DFT results

Within r2SCAN, tetragonal AgNi₄Zn₅ in P4/mmm is found to have a unit cell volume of 123.7 Å³ and a number of formula units Z of 1.

rhombohedral B₆TaTi₂ in R-3m was studied in PBE, where its unit-cell volume (hexagonal axes, 27 atoms) equals 237.1 Å³.

GeSb2Se2Te2 in R3m was studied in optB88-vdW, where its volume of the unit cell (hexagonal axes, Z = 3) equals 634.5 Å³.

Within r2SCAN, monoclinic Co₃FeNi₂ in P2/m is found to have a unit-cell volume of 65.19 Å³ and a number of atoms in the cell of 6.

Within PBE+U, tetragonal CCu₄Eu₄Pd₈ in P4/mmm is found to have a volume of the conventional unit cell of 301.2 Å³ and a number of atoms in the cell of 17.

Within GFN1-xTB (tight binding), rhombohedral GeSn₃ in R3m is found to have a unit cell volume (hexagonal axes) of 374.2 Å³, a number of atoms in the cell of 12 and a volume per atom of 31.18 Å³.

Mo6SnS8 in R-3 was studied in GFN1-xTB (tight binding), where its unit-cell volume (hexagonal axes, 45 atoms) equals 843.7 Å³ and its volume per atom equals 18.75 Å³.

rhombohedral N₅W₃Zr₂ in R-3m was studied in MACE-MPA-0 (machine-learned potential), where its unit-cell volume (hexagonal axes) equals 335.2 Å³ and its number of atoms in the cell equals 30.

tetragonal O₆SnSr₂Ti in P4/mmm was studied in LAK, where its conventional cell volume equals 129.4 Å³ and its number of atoms in the cell equals 10.

Mn2FeSi3 in Cmmm was studied in SevenNet-0 (machine-learned potential), where its volume of the unit cell (12 atoms) equals 165.2 Å³.

tetragonal Ge₅Hf₃O₂₄Sr₈ in I4₁/a was studied in r2SCAN, where its cell volume equals 2298 Å³ and its number of formula units Z equals 4.

trigonal N₃Nb₂Ti in P-3m1 was studied in PET-OMat-S (machine-learned potential), where its unit cell volume equals 126.7 Å³, its number of atoms in the cell equals 12 and its volume per atom equals 10.56 Å³.

Within PBE+D3(BJ), 3R-NbSe₂ is found to have a cell volume (hexagonal axes, Z = 3) of 187.7 Å³ and a volume per atom of 20.85 Å³.

Within PET-OMat-S (machine-learned potential), rhombohedral FeNi₄S₈ in R-3m is found to have a unit cell volume (hexagonal axes) of 635.2 Å³ and a number of atoms in the cell of 39.

Within r2SCAN, Ruddlesden-Popper Cd₂Cl₇Rb₃ is found to have a cell volume (24 atoms) of 722.6 Å³.

triclinic O₁₂Se₄TeTi in P-1 was studied in r2SCAN, where its cell volume V (18 atoms) equals 271.3 Å³.

Within rigid-ion Morse (force field), rhombohedral O₆SiSnZn₂ in R-3 is found to have a volume of the conventional unit cell (hexagonal axes) of 618.7 Å³ and a number of atoms in the cell of 60.

Within r2SCAN+rVV10, monoclinic Cu₂HfRuS₅ in C2 is found to have a volume of the unit cell (Z = 16) of 2557 Å³ and a volume per atom of 17.76 Å³.

Within r2SCAN+rVV10, rhombohedral CeCl₁₂Cs₂Mg₃ in R-3m is found to have a unit cell volume (hexagonal axes, Z = 3) of 1706 Å³.

tetragonal MnRuSn₄ in I422 was studied in r2SCAN, where its cell volume V equals 238.8 Å³, its number of atoms in the cell equals 12 and its volume per atom equals 19.90 Å³.

Within LDA, trigonal BiIn₆P₃Sb₂ in P3m1 is found to have a unit cell volume (12 atoms) of 352.3 Å³.

cubic PRhSe in P2₁3 was studied in r2SCANh, where its unit cell volume (12 atoms) equals 195.7 Å³ and its volume per atom equals 16.31 Å³.

trigonal Al₃AsPSb in P3m1 was studied in PBE, where its volume of the unit cell (Z = 1) equals 148.0 Å³.

rhombohedral O₂Si in R-3 was studied in r2SCAN, where its volume of the unit cell (hexagonal axes) equals 966.1 Å³ and its number of atoms in the cell equals 54.